CdCaF4 in No. 123 by BEEF-vdW → volume of the unit cell 85.68 Å³, number of formula units Z 1
chalcopyrite silver gallium telluride by r2SCAN+rVV10 → volume of the unit cell 482.4 Å³, number of formula units Z 4
MoTiN2 in No. 187 by PBE → volume of the unit cell (4 atoms) 39.68 Å³
Be2SrPAs in No. 107 by PBEsol+D3(BJ) → volume of the unit cell (Z = 2) 165.4 Å³
cubic zirconium nitride by SevenNet-0 (machine-learned potential) → volume of the unit cell 98.34 Å³, number of atoms in the cell 8
calcium trisulfide in No. 41 by r2SCAN → volume of the unit cell 358.4 Å³, number of formula units Z 4, volume per atom 22.40 Å³
Mn4OF6 in No. 137 by r2SCAN+U → volume of the unit cell (Z = 2) 264.9 Å³
Cd4AsPAt2 in No. 82 by PET-MAD-S 1.6+D3(BJ) (machine-learned potential) → volume of the unit cell 534.4 Å³, number of formula units Z 2
YbSr2Na3Sb2As in No. 38 by r2SCAN+rVV10 → volume of the unit cell 516.6 Å³, number of atoms in the cell 18, volume per atom 28.70 Å³
SnSiO4 in No. 187 by rigid-ion Morse (force field) → volume of the unit cell 270.3 Å³, number of formula units Z 2, volume per atom 22.52 Å³
Sc2S2BrI in No. 25 by HSE06+D3(BJ) → volume of the unit cell 155.9 Å³, number of formula units Z 1
Ga3Pt3Sc in No. 148 by r2SCAN+rVV10 → volume of the unit cell (hexagonal axes) 687.0 Å³, number of atoms in the cell 42